{"formula": "Ra₂BrCl₃", "sg": "P4̄m2", "xc": "r2SCAN+rVV10", "ΔEf [eV per atom]": -2.83}
{"formula": "DyCuOSe", "sg": "P4/nmm", "xc": "r2SCAN", "single-axis rms displacement u_rms (Dy, 298 K) [Å]": 0.074, "single-axis rms displacement u_rms (Cu, 298 K) [Å]": 0.142, "single-axis rms displacement u_rms (O, 298 K) [Å]": 0.078, "single-axis rms displacement u_rms (Se, 298 K) [Å]": 0.095}
{"formula": "HfTa2Ir9", "sg": "P4/mmm", "xc": "r2SCAN", "unscreened Drude plasma energy [eV]": 5.14, "lowest principal unscreened plasma frequency [eV]": 4.84, "lowest bulk plasmon energy [eV]": 14.37, "solar-weighted absorptance of an optically thick sample [%]": 43, "visible transmittance T_vis at a film thickness of 10 nm [%]": 15, "width of the energy range where the principal components of Re ε differ in sign [eV]": 0.00}
{"formula": "ZrPtGe(001) [Pnma] grown on TiO₂(110) [P4₂/mnm]", "xc": "r2SCAN+rVV10", "remark": "this method failed a lab check: work of separation", "ideal work of separation (W_sep) [J/m2]": 1.55}
{"formula": "LiCaAs", "sg": "P4/nmm", "xc": "PBEsol", "lowest optical phonon frequency at Γ (imaginary shown as negative) [cm⁻¹]": -136.9, "orientationally averaged electronic relative permittivity εr,∞": 7.193, "static refractive index n(0) averaged over directions": 2.682}
{"formula": "HgGa2TeSe3", "sg": "P1", "xc": "r2SCAN+rVV10", "avg. Bader charge (Hg) [e]": 0.34, "avg. Bader charge (Ga) [e]": 0.97, "avg. Bader charge (Te) [e]": -0.32, "avg. Bader charge (Se) [e]": -0.65}
{"formula": "Mg₆Ni₂Ag", "sg": "Immm", "xc": "r2SCAN", "unscreened Drude plasma energy [eV]": 4.61, "lowest principal unscreened plasma frequency [eV]": 4.24, "lowest bulk plasmon energy [eV]": 11.09, "LSPR quality factor −ε′/ε″ (λ = 633 nm)": 0.68, "solar-weighted absorptance of an optically thick sample [%]": 27, "visible transmittance T_vis at a film thickness of 10 nm [%]": 21}
{"formula": "TiAlSi", "sg": "Cmcm", "xc": "r2SCAN", "ΔEf [eV per atom]": -0.50}
{"formula": "Ag₂HgGeTe₂Se₂", "sg": "C2", "xc": "HSE06", "computed smallest direct gap [eV]": 0.41, "computed band gap including spin-orbit coupling [eV]": 0.25, "ρ [g/cm^3]": 6.37, "formation energy with respect to competing phases [meV per atom]": 20}
{"formula": "Ba2AuSb2", "sg": "C2/m", "xc": "HSE06", "computed band gap including spin-orbit coupling [eV]": 0.00}
{"formula": "C₁₄H₁₅N₃O₅S₂", "sg": "P1", "xc": "r2SCAN+SOC", "r²SCAN energy gap with spin-orbit interaction [eV]": 2.13}
{"formula": "Co₉ZnGa₂", "sg": "P4/mmm", "case": "-4.5% biaxial strain parallel to (001)", "xc": "PBEsol", "remark": "doubtful", "strain energy [meV per atom]": 24.86}